DFT results

PBEsol run on ScLuH2O2Se2 (Pm) finished: unit cell volume (Z = 1) = 117.9 Å³
PET-OMAD-S (machine-learned potential) run on Si4C3Ge (Cm) finished: unit cell volume = 201.0 Å³, number of atoms in the cell = 16